First-principles data

Q: What does r²SCAN give for YSbO4 [C2/c, No. 15]?
A: The formation energy is -2.58 eV/atom.

Task: estimate the r²SCAN result for PdPtAgB [R3m, No. 160].
Answer: formation energy -0.16 eV/atom

Task: estimate the r²SCAN result for LuFe10Si2 [Immm, No. 71].
Answer: formation energy -0.20 eV/atom

Task: estimate the MACE-MPA-0 (machine-learned potential) result for LiIr2AgO6 [R3, No. 146].
Answer: formation energy -0.86 eV/atom